Computed values

Calculations on tungsten nickel boride (WNiB2) (No. 11) with r2SCAN yield a total spin moment of 0.00 μB per formula unit.
Calculations on PtSeI (No. 131) with r2SCAN+rVV10 yield a M_tot per f.u. of 0.00 Bohr magnetons.
With r2SCAN+rVV10, we obtain for caesium hexachloroosmate (No. 225) a total spin moment per formula unit of 2.00 μB.
Calculations on VSSe (No. 186) with HSE06+D3(BJ) (remark: other calculations of this phase find no net moment) yield a magnetic moment per formula unit of 1.01 μB.
Calculations on potassium lanthanum iron chloride (KLaFeCl6) (No. 149) with HSE06 (remark: another spin order may be lower) yield a magnetic moment per formula unit of 4.00 μB.
Calculations on CaYFe4O7 (C2) with PBE+U yield a magnetic moment of 0.00 μB per formula unit.
Calculations on manganese aluminum fluoride (MnAl2F9) (No. 63) with PBE+U (remark: another spin order may be lower) yield a magnetic moment of 4.00 μB/formula unit.
With r2SCAN, we obtain for zinc tetrafluoroberyllate (No. 141) a total magnetic moment of 0.00 μB/formula unit.
With r2SCAN+U, we obtain for BiCoIrO6 (P42nm) a M_tot per f.u. of 0.00 Bohr magnetons.
With PBEsol, we obtain for the Hf-V-Fe compound HfVFe2 (No. 225) a net moment per formula unit of 0.91 μB.
Calculations on Tl2O (P-3m1) with r2SCAN+rVV10 yield a magnetic moment of 0.00 μB per formula unit.
Calculations on the Ni-Pt-Co compound Ni9Pt2Co (No. 123) with PBEsol yield a total spin moment of 8.46 μB/formula unit.
With PBE, we obtain for K2S3O10 (No. 5) a total spin moment per formula unit of 0.00 μB.
With r2SCAN+rVV10, we obtain for Ba2CuO2I2 (C2/m) a magnetic moment per formula unit of 0.00 μB.
Calculations on LiMg3SiAs (No. 25) with HSE06 yield a magnetic moment of 0.00 μB per formula unit.
With SCAN, we obtain for hafnium zirconium chromium nitride (HfZrCrN3) (No. 156) (remark: not the ground state) a magnetic moment of 2.14 μB/formula unit.